Computed values

Crystal & Space group & System & Method & Result \\
\hline
V4GaN2 & Cmcm, no. 63 & (110)-oriented surface & r²SCAN & surface energy per unit area 2.01 J/m2 \\
Na2FeSnO4 & P2/m, no. 10 & - & r²SCAN+U & heat of formation -1.85 eV per atom \\
Mg8Ga2Si & C2/m, no. 12 & - & r²SCAN & volume-normalized absorption cross section of a small nanosphere in water (400–700 nm) 7.9 μm²/μm³; volume-normalized absorption cross section of a small nanosphere in water (700–1350 nm) 3.2 μm²/μm³ \\
CaZnO2 & Pna21, no. 33 & - & r²SCAN & average phonon frequency of the Ca atoms 232 cm⁻¹; average phonon frequency of the Zn atoms 181 cm⁻¹; average phonon frequency of the O atoms 397 cm⁻¹ \\